* strontium nickel palladium selenide Sr2NiPdSe4 (C2/m): DFT (PBEsol) ΔH_mix relative to SrPdSe2 (Cmcm) and SrNiSe2 (Cmcm) 4.134 meV atom⁻¹